Within r²SCAN, MgCo2O4 [No. 59] is found to have a volume of the unit cell of 265.3 Å³ and a number of atoms in the cell of 28.